According to r²SCAN, Be1 Co1 Fe1 V1 [F-43m, No. 216] has a volume of 10 Å³/atom.
At the BEEF-vdW level, Hf1 Ru1 Si1 [Pnma, No. 62] shows a volume of 16 Å³/atom.
At the SCAN+rVV10 level, Ag2 Ba1 Y1 [P4/mmm, No. 123] shows a volume of 27 Å³/atom.
At the r²SCAN level, N2 Sc1 Y2 [Cm, No. 8] shows a volume of 17 Å³/atom.
According to r²SCAN, Ge1 Nb3 O24 P6 [R3, No. 146] has a volume of 14 Å³/atom.
At the HSE level, Ca1 O3 S1 Sr3 [Pm-3m, No. 221] shows a volume of 20 Å³/atom.
At the SevenNet-0 (machine-learned potential) level, YZrTiNi9 [R3m] (-1% biaxial strain in the (0001) plane) shows a volume of 13 Å³/atom.
According to r²SCAN, BaSrMgZn [F-43m] has a volume of 35 Å³/atom.